formula & symmetry & method & average linear thermal expansion coefficient at room temperature (r2SCAN+U) [ppm/°C] & mean linear thermal expansion coefficient from 300 to 1000 K calculated with r2SCAN+U [ppm/°C] & average Grüneisen parameter at room temperature (r2SCAN+U) & isochoric thermal pressure coefficient γ$_{V}$ at room temperature from r2SCAN with a Hubbard U correction [MPa/K] \\
\hline
AlCrWO$_{6}$ & P4$_{2}$nm & r²SCAN+U, quasi-harmonic to first order & 4.4 & 5.9 & 1.04 & 3.00 \\